Simulation summary

With SevenNet-0 (machine-learned potential), we obtain for Ag6BSi2 [P-62m] a cell volume of 149.9 Å³ and a number of atoms in the cell of 9.